Computed values

Formula  Space group  Functional  Remark  Result
C14H16Cl2N2O6  P-1  HSE06+D3  doubtful: it relaxed to a cell whose proportions differ from the given one's by over 8%  conventional cell volume (Z = 1) 396.0 Å³; volume per atom 9.900 Å³
tetragonal Cd₂HgZn₂Te₅  I4̄m2, no. 119  PET-MAD-S 1.6+D3(BJ) (machine-learned potential)  -  unit cell volume 636.3 Å³; number of formula units Z 2; volume per atom 31.81 Å³
orthorhombic HfZr₂VS₈  C222, no. 21  WC  -  volume of the unit cell (24 atoms) 513.3 Å³; volume per atom 21.39 Å³
1T-WS2  P-3m1  vdW-DF2  -  cell volume V (3 atoms) 60.82 Å³
MgLaNO  Pmc21  DFT-r2SCAN  -  unit cell volume (8 atoms) 131.2 Å³
tetragonal Pb₂GaTaN₄  P4mm, no. 99  DFT-PBEsol  -  unit cell volume (Z = 1) 117.3 Å³
hexagonal HfTa₂V₃N₆  P6̄m2, no. 187  PET-OMat-S (machine-learned potential)  -  conventional cell volume (Z = 1) 118.7 Å³
tetragonal Y₂AsN  P4/mmm, no. 123  DFT-r2SCAN  -  conventional cell volume (4 atoms) 80.09 Å³
tetragonal MgSnS₂  P4/mmm, no. 123  DFT-PBE  -  unit cell volume 87.06 Å³; number of formula units Z 1; volume per atom 21.77 Å³
tetragonal Cr₈Pt  I4/mmm, no. 139  DFT-PBEsol  -  cell volume 210.7 Å³; number of formula units Z 2
cubic spinel germanium(IV) nitride  -  DFT-PBE  -  volume of the unit cell 574.7 Å³; number of atoms in the cell 56
AlInGa4Se3S3  Cm  DFT (LDA)  -  conventional cell volume (24 atoms) 552.4 Å³